Sc2MgIr4In (P4/mmm) | r²SCAN | energy above hull (E_hull) 1 meV/atom | cohesion energy 5.84 eV atom⁻¹ | total DOS at the Fermi energy 0.32 per eV per atom | Sommerfeld parameter γ from the bare DOS at EF 5.92 mJ/(mol K²) | density 12.86 g/cm3 | DFT+SOC formation energy -0.732 eV atom⁻¹